- TiTaGe2Si2 (space group C2): PET-OMAD-S (machine-learned potential) cell volume V (12 atoms) 178.2 Å³